Calculated properties

| crystal | space group | case | functional | remark | electron work function [eV] |
|---|---|---|---|---|---|
| Nb$_2$VSe$_4$ (0 1 0) surface | C2/m | 5.2 Å thick film | r²SCAN | not the ground state; doubtful | 4.83 |
| Co$_4$Pd$_3$ (0 1 0) surface | Immm | 8.8 Å thick film | r²SCAN | - | 4.60 |
| ruthenium monoboride (11$\bar{2}$0) surface | P$\bar{6}$m2 | 5.7 Å thick film | WC | - | 4.40 |
| Mn$_3$Fe (1 0 2) surface | Pmmm | - | r²SCAN | - | 4.29 |
| Au$_2$AgZn (1 1 0) surface | P4/mmm | 4.2 Å thick film | r2SCAN+D3(BJ) | doubtful | 4.59 |
| MnAu (1 0 0) surface | P4/mmm | outermost layer a half layer of Au, subsurface Mn | r²SCAN | - | 4.42 |
| YPd$_2$Si (3 0 1) surface | Pnma | - | r²SCAN | - | 4.03 |
| Ca6Cu2Sn7 | C2/m | (201) surface, ending in half a plane of Sn over Ca | r²SCAN | - | 3.11 |
| tricopper silicide (0001) surface | P6$_3$/mmc | - | r²SCAN | - | 4.90 |
| Ta$_2$Co$_2$AlGe (2 1 0) surface | P$\bar{4}$m2 | - | r²SCAN | - | 4.26 |
| tungsten dinitride (11$\bar{2}$0) surface | P6$_4$22 | 12.6 Å thick film | GGA-PBEsol | - | 5.27 |
| trivanadium tetrasulfide (0 1 0) surface | C2/m | 7.9 Å thick film | DFT-LDA | not the ground state | 5.09 |
| YbIrIn$_5$ (1 0 0) surface | P4/mmm | outermost layer 3 In, subsurface YbIrIn$_2$ | r²SCAN | - | 4.37 |
| CoRu2B | Pnma | (101) surface | r²SCAN | - | 4.60 |
| Ti3As | P42/n | (110) surface, ending in Ti over Ti, TiAs, As, Ti and 2 Ti | r²SCAN | - | 3.29 |
| MgSi9C9 | P3m1 | (11-20) surface | GGA-PBEsol | - | 5.10 |
| Ti$_2$Co (1 1 0) surface | Fd$\bar{3}$m | outermost layer Ti$_2$Co, subsurface Ti | r²SCAN | - | 3.86 |
| YPdCu | Pmma | (111) surface | r²SCAN | - | 3.58 |
| SrCoNi$_2$ (11$\bar{2}$0) surface | R$\bar{3}$m | 6.0 Å thick film | r²SCAN | - | 3.39 |
| BaAu$_2$InSn (1 0 0) surface | I$\bar{4}$m2 | 9.3 Å thick film | r²SCAN | - | 3.79 |
| Mn3B4 | Immm | (011) surface, ending in Mn over B | r²SCAN | - | 3.91 |
| Fe$_3$Ni$_4$Al (1 1 2) surface | I4/mmm | - | r²SCAN | - | 4.43 |
| V$_2$Ru$_2$Ga (0 1 0) surface | Cmcm | 10.6 Å thick film | optB86b-vdW | - | 5.16 |
| Rh3Sn4 | - | (100) film, about 12 Å thick, with Co for the outermost Rh | r²SCAN | doubtful | 4.18 |